{"formula": "AgNi4PdSn8", "sg": "C2/m", "xc": "PBEsol", "volume of the conventional unit cell [Å³]": 534.6, "number of atoms in the cell": 28}
{"formula": "GaAl6P7", "sg": "Cm", "xc": "MACE-MPA-0+D3(BJ) (machine-learned potential)", "unit cell volume [Å³]": 564.5, "number of atoms in the cell": 28}
{"formula": "Cd2Cl6Mg", "sg": "C2/m", "xc": "rVV10", "cell volume V (18 atoms) [Å³]": 439.3, "volume per atom [Å³]": 24.40}
{"formula": "Cs2GeSnCl6", "sg": "P4/mmm", "xc": "PBEsol", "unit cell volume [Å³]": 312.5, "number of atoms in the cell": 10}
{"formula": "GaZn4", "sg": "C2/m", "xc": "r2SCAN", "unit cell volume (Z = 2) [Å³]": 150.7, "volume per atom [Å³]": 15.07}
{"formula": "RuNi2Al3", "sg": "P2/m", "xc": "r2SCAN", "unit-cell volume [Å³]": 73.66, "number of formula units Z": 1, "volume per atom [Å³]": 12.28}
{"formula": "AgW", "sg": "Cmmm", "xc": "PET-OMat-S (machine-learned potential)", "unit-cell volume (Z = 2) [Å³]": 67.22}
{"formula": "MgGe2O5", "sg": "Cmcm", "xc": "r2SCAN+D3(BJ)-ATM", "unit cell volume (Z = 4) [Å³]": 336.4}
{"formula": "MgPd6Ag5", "sg": "Cmmm", "xc": "r2SCAN+D3(BJ)-ATM", "unit cell volume [Å³]": 378.3, "number of formula units Z": 2}
{"formula": "Ca3Pt8Y", "sg": "R3m", "xc": "r2SCAN", "unit-cell volume (hexagonal axes) [Å³]": 671.8, "number of formula units Z": 3}
{"formula": "CSiZr2", "sg": "P6_3/mmc", "xc": "r2SCAN", "cell volume V [Å³]": 129.7, "number of atoms in the cell": 8, "volume per atom [Å³]": 16.21}
{"formula": "H2HfMoO6", "sg": "R-3", "xc": "PBE", "cell volume (hexagonal axes) [Å³]": 275.1, "number of atoms in the cell": 30}
{"formula": "Sn3Se2", "sg": "P21/m", "xc": "PBE", "volume of the unit cell (Z = 2) [Å³]": 294.3}
{"formula": "beta-CCuNS", "sg": "R3m", "xc": "HSE06", "cell volume V (hexagonal axes, 12 atoms) [Å³]": 215.3}
{"formula": "CsCuNa2O2", "sg": "I4/mmm", "xc": "PET-MAD-S 1.6+D3(BJ) (machine-learned potential)", "unit cell volume [Å³]": 206.3, "number of formula units Z": 2}
{"formula": "BaSb4O6", "sg": "P4/mmm", "xc": "r2SCAN", "unit cell volume [Å³]": 175.3, "number of formula units Z": 1}
{"formula": "Hg2Mg3Se6Zn", "sg": "P3m1", "xc": "PBEsol", "volume of the conventional unit cell [Å³]": 316.8, "number of formula units Z": 1, "volume per atom [Å³]": 26.40}
{"formula": "BaO6PdS2", "sg": "C2/c", "xc": "r2SCAN", "cell volume V [Å³]": 652.4, "number of atoms in the cell": 40}
{"formula": "BN", "sg": "P6_3/mmc", "xc": "rev-vdW-DF2", "unit cell volume (4 atoms) [Å³]": 21.76, "volume per atom [Å³]": 5.440}
{"formula": "Co3FeMnPd3", "sg": "P4mm", "xc": "PBE", "cell volume (Z = 1) [Å³]": 105.5}
{"formula": "HfZrNiP", "sg": "P21/m", "xc": "PET-OMat-S (machine-learned potential)", "unit cell volume (8 atoms) [Å³]": 131.7}
{"formula": "B2 LaMg", "xc": "LDA", "unit cell volume (2 atoms) [Å³]": 57.44, "volume per atom [Å³]": 28.72}
{"formula": "KSrBiIBr", "sg": "P4/nmm", "xc": "r2SCAN+rVV10", "cell volume V [Å³]": 359.0, "number of atoms in the cell": 10}
{"formula": "Al2O7Si2", "sg": "C2/c", "xc": "PBEsol", "volume of the unit cell (44 atoms) [Å³]": 466.8}
{"formula": "Cs2AgBiBr6", "sg": "Fm-3m", "xc": "BLYP", "cell volume (Z = 4) [Å³]": 1631}
{"formula": "TaS2", "sg": "P63/mmc", "xc": "r2SCAN+rVV10", "unit-cell volume [Å³]": 127.9, "number of atoms in the cell": 6}
{"formula": "MnFeSe2", "sg": "Ibam", "xc": "r2SCAN", "volume of the conventional unit cell [Å³]": 380.5, "number of atoms in the cell": 16, "volume per atom [Å³]": 23.78}
{"formula": "Al3Be12Mg12P47Si22", "sg": "P1", "xc": "LAK", "unit cell volume [Å³]": 1836, "number of formula units Z": 1, "volume per atom [Å³]": 19.13}
{"formula": "rock salt CdTe", "xc": "AM05", "unit cell volume [Å³]": 217.7, "number of formula units Z": 4}
{"formula": "BiKSSe", "sg": "R3m", "xc": "PBEsol", "unit cell volume (hexagonal axes, Z = 3) [Å³]": 337.5}
{"formula": "C18H22N2O10", "sg": "P-1", "xc": "r2SCAN+rVV10", "unit-cell volume [Å³]": 443.6, "number of atoms in the cell": 52}
{"formula": "CrMo2O15W2", "sg": "P-1", "xc": "r2SCAN+rVV10", "unit-cell volume (40 atoms) [Å³]": 521.6}